Computed values

Crystal  Space group  Case  Theory  Remark  ΔH_f (E_F = E_VBM + E_g/2) [eV]
Sr3Ga2P4  C2/c, No. 15  P vacancy (V(P)), Wyckoff site 8f, x = 0.16, y = 0.08, z = 0.58, optimal growth conditions for forming this defect  r²SCAN with HSE06 band edges  further charges may be stable  1.67
SrNiF6  R-3m, No. 166  F vacancy (V(F)), in the growth regime where the defect forms most readily  r²SCAN with HSE06 band edges  -  0.68
Ba2ScO3F  I4mm  Zr on Sc's site, in the growth that favours it most  r²SCAN with HSE06 band edges  further charges may be stable  -1.10
In2Te2Se  Cc, No. 9  H interstitial (H(i)), in the growth regime where the defect forms most readily  r²SCAN+rVV10 with HSE06 band edges  -  1.04
Sn3O4  P42/mbc  F on O's site, site 8g at 0.33 0.83 0.25, in the growth that favours it most  r²SCAN with HSE06 band edges  -  0.63
huntite-type neodymium gallium borate  -  N substituting for O (N(O)), Wyckoff position 9e (0.59, 0, 0.5), at the chemical potential limit most favorable to the defect  r²SCAN with HSE06 band edges  further charges may be stable  1.66
YWN3  C2/c  Zr on Y's site, site 4e at 0 0.09 0.25, in the growth that favours it most  r²SCAN with HSE06 band edges  -  -0.05
Mg3MoN4  Pmn21, No. 31  Mo vacancy (V(Mo)), μ_i fixed by the host's decomposition phases  r²SCAN with HSE06 band edges  further charges may be stable  6.90
Hf3ZrS8  R-3m, No. 166  Al substituting for Hf (Al(Hf)), in the growth regime where the defect forms most readily  r²SCAN+rVV10 with HSE06 band edges  further charges may be stable  1.06
bismuth tetroxide  C2/c, No. 15  H interstitial (H(i)), μ_i fixed by the host's decomposition phases  r²SCAN with HSE06 band edges  further charges may be stable  -0.19
SiSe2  I4/mcm  As on Si's site, in the growth that favours it most  r²SCAN+rVV10 with HSE06 band edges  -  1.06
emplectite BiCuS2  -  H interstitial (H(i)), in the growth regime where the defect forms most readily  r²SCAN+rVV10 with HSE06 band edges  -  1.34
trigonal tellurium  P3121, No. 152  H interstitial (H(i)), in the growth regime where the defect forms most readily  r²SCAN+rVV10 with HSE06 band edges  further charges may be stable  1.63
alpha-neodymium metaborate  -  Ge substituting for B (Ge(B)), Wyckoff site 8f, x = 0.23, y = 0.43, z = 0.08, optimal growth conditions for forming this defect  r²SCAN with HSE06 band edges  further charges may be stable  1.66
SrGa2Si2O8  C2/c, No. 15  Ga antisite on the Si site (Ga(Si)), Wyckoff site 8f, x = 0.14, y = 0.42, z = 0.9, optimal growth conditions for forming this defect  r²SCAN with HSE06 band edges  From another starting structure this defect rearranged the whole cell, so a lower form exists, its energies are upper limits, and its levels may be wrong  1.15
Cu3GaAl2Se6  C2, No. 5  Ga antisite on the Al site (Ga(Al)), at (0, 0.5, 0) on Wyckoff site 2a, growth optimized to form this defect  r²SCAN with HSE06 band edges  -  0.00
RbZn(HSeO3)2Cl  P2/c, No. 13  native Cl interstitial (Cl(i)), in the growth regime where the defect forms most readily  r²SCAN with HSE06 band edges  further charges may be stable  1.44
TbBi2O4Br  P4/mmm, No. 123  H interstitial (H(i)), in the growth regime where the defect forms most readily  r²SCAN with HSE06 band edges  -  0.26
cubic indium digermanate  -  native O interstitial (O(i)), in the growth regime where the defect forms most readily  r²SCAN with HSE06 band edges  further charges may be stable  3.29
ZnGeAsP  Cc  As on P's site, in the growth that favours it most  r²SCAN with HSE06 band edges  -  0.04
AgCuCdGeSe4  I-4, No. 82  Ag vacancy (V(Ag)), in the growth regime where the defect forms most readily  r²SCAN+rVV10 with HSE06 band edges  -  0.34
In4As3P  P-43m, No. 215  C substituting for P (C(P)), in the growth regime where the defect forms most readily  r²SCAN+rVV10 with HSE06 band edges  -  2.59
Bi2CuSbO6  P21/c, No. 14  O vacancy (V(O)), Wyckoff position 4e (0.33, 0.72, 0.44), at the chemical potential limit most favorable to the defect  r²SCAN with HSE06 band edges  further charges may be stable  1.52
LaHPo  P-6m2, No. 187  Po vacancy (V(Po)), in the growth regime where the defect forms most readily  r²SCAN with HSE06 band edges  further charges may be stable  0.64
stibnite Sb2S3  Pnma  P on S's site, site 4c at 0.38 0.25 0.56, in the growth that favours it most  r²SCAN+rVV10 with HSE06 band edges  -  0.71
Mg2Si2As3P  C2, No. 5  P vacancy (V(P)), in the growth regime where the defect forms most readily  r²SCAN with HSE06 band edges  further charges may be stable  2.71
KLi4NbO5  P-1, No. 2  native O interstitial (O(i)), in the growth regime where the defect forms most readily  r²SCAN with HSE06 band edges  -  1.84
BaAuSF  Cmme, No. 67  K substituting for Ba (K(Ba)), in the growth regime where the defect forms most readily  r²SCAN with HSE06 band edges  -  -0.65
molybdenum sulfoselenide  P-3m1, No. 164  Mo vacancy (V(Mo)), in the growth regime where the defect forms most readily  r²SCAN+rVV10 with HSE06 band edges  -  3.89
stannite Ag2CdGeSe4  I-42m  Se vacancy, in the growth that favours it most  r²SCAN+rVV10 with HSE06 band edges  -  1.62
red zinc diphosphide  -  Se substituting for P (Se(P)), 8b site (0.01, 0.02, 0.37), under growth conditions most favorable to the defect  r²SCAN with HSE06 band edges  -  1.35
beta-PbO  Pbcm  interstitial O, in the growth that favours it most  r²SCAN+rVV10 with HSE06 band edges  -  1.29